Simulation summary

Compound  Space group  Functional  Remark  Result
tetragonal Ba2ZnGaAsO3  P4/nmm  HSE06+D3  -  magnetic moment 0.00 μB per formula unit
BiRuO3  R3m  r2SCAN meta-GGA  another spin order may be lower  magnetic moment 1.0 μB per formula unit
tetragonal Sc2MnIr5B2  P4/mbm  r2SCAN meta-GGA  -  magnetic moment 0.00 μB/formula unit
rhombohedral TiI2F2  R3  r²SCAN+rVV10  -  net magnetic moment 0.00 μB per formula unit
hexagonal Fe7Ni  P-6m2  GGA-PBEsol  another spin order may be lower  magnetic moment per formula unit 1.66 μB
tetragonal UCuP2  P4/nmm  AM05  another spin order may be lower  magnetic moment per formula unit 1.97 μB
hexagonal Fe2Cu3Ge  P63/mmc  GGA-PBEsol  another spin order may be lower  magnetic moment 4.97 μB per formula unit
trigonal Tb2O3  P-3m1  r2SCAN meta-GGA  other calculations of this phase find no net moment  magnetic moment 12.0 μB/formula unit
KFeSe2  C2/c  r²SCAN+rVV10  -  magnetic moment 0.00 μB per formula unit
orthorhombic Mg2SnSe4  Pnma  r²SCAN+rVV10  -  net magnetic moment 0.00 μB per formula unit
Mn5C2  C2/c  r2SCAN meta-GGA  -  total magnetic moment 1.27 μB/formula unit
orthorhombic MnVO4  Cmcm  r²SCAN+U+rVV10  -  total spin moment 0.00 μB per formula unit